Formula; Symmetry; Functional; Remark; Result
SrBaAs; No. 166; rev-vdW-DF2; -; unit-cell volume (hexagonal axes, 18 atoms) 841.5 Å³
Fe3Ru3Zr2HfSi3; No. 44; AM05; -; unit-cell volume (Z = 2) 324.3 Å³
Pb3GeSe4; No. 6; rVV10; -; unit-cell volume (8 atoms) 246.8 Å³
GaAl3PAsSb2; No. 38; HISS; -; "unit-cell volume 398.9 Å³; number of atoms in the cell 16; volume per atom 24.93 Å³"
CoNiSi4; R-3m; PBEsol; -; "unit-cell volume (hexagonal axes) 227.6 Å³; number of atoms in the cell 18; volume per atom 12.64 Å³"
CoZrMg; No. 63; r2SCAN+rVV10; -; unit-cell volume (Z = 4) 218.5 Å³
Pd3Co3Sb2; No. 99; PBEsol; -; unit-cell volume (Z = 1) 112.5 Å³
Mo4Ti; No. 12; r2SCAN; -; "unit-cell volume 156.8 Å³; number of formula units Z 2"
Cu2Ba2O3; No. 12; r2SCAN; -; unit-cell volume (14 atoms) 295.5 Å³
NiS; No. 84; PET-OMAD-S (machine-learned potential); -; unit-cell volume (Z = 8) 223.6 Å³
In3PAs2; No. 139; GFN1-xTB (tight binding); -; "unit-cell volume (Z = 2) 234.3 Å³; volume per atom 19.53 Å³"
Zn7Ru; No. 225; PBEsol; -; "unit-cell volume 434.6 Å³; number of formula units Z 4"
zinc-blende SiSn; -; PW91; -; "unit-cell volume 226.8 Å³; number of formula units Z 4"
BaCu4Al2; I4/mcm; r2SCAN; -; unit-cell volume (28 atoms) 481.9 Å³
MgGeN2; No. 156; LDA; -; "unit-cell volume 46.74 Å³; number of formula units Z 1; volume per atom 11.68 Å³"
CaSb2SnO6; R3; r2SCAN; doubtful; "unit-cell volume (hexagonal axes) 493.8 Å³; number of formula units Z 3"